Computed values

## crystalline Ta$_3$Ru gate electrode on a-HfO$_2$, with 4.5 interfacial O atoms per nm²
r2SCAN meta-GGA results
remark: a learned potential made the glass
work function of the parted electrode: 5.056 eV
unrelaxed work of separation: 3.196 J/m²

## Pt3Ir on amorphous Al2O3
r2SCAN meta-GGA results
remark: a learned potential made the glass
work function of the parted electrode: 5.37 eV
unrelaxed work of separation: 1.19 J/m²